First-principles data

r2SCAN predicts that LaMn$_{7}$O$_{12}$ (space group Im-3, #204) has a calculated whole band gap of the insulating spin of 3.41 eV.